Simulation summary

* orthorhombic Co5Cr3 [No. 65]: PBEsol+DMFT γ_el 49.104 mJ/(mol K²)